DFT results

DFT-PBE run on NaCuO2 (Cmcm) finished: conventional cell volume = 224.1 Å³, number of atoms in the cell = 16
r²SCAN+rVV10 run on K3Sb7 (R3m) finished: cell volume (hexagonal axes) = 1129 Å³, number of formula units Z = 3, volume per atom = 37.64 Å³
HISS run on ScTa2Ru3 (P4/mmm) finished: unit cell volume = 94.05 Å³, number of formula units Z = 1
DFT-r2SCAN run on In (P6_3/m) finished: cell volume (12 atoms) = 337.0 Å³
DFT-PBEsol run on SrNiSO2 (Cmcm) finished: unit cell volume = 291.1 Å³, number of formula units Z = 4
PET-OMat-S+D3(BJ) (machine-learned potential) run on Bi2SeSCl2 (Pmc2_1) finished: cell volume V = 321.6 Å³, number of formula units Z = 2
DFT-r2SCAN run on Fe4CoRh (P3m1) finished: unit cell volume (Z = 1) = 73.02 Å³
DFT-PBEsol run on Ti4NiAg (P4/mmm) finished: unit cell volume (6 atoms) = 92.34 Å³, volume per atom = 15.39 Å³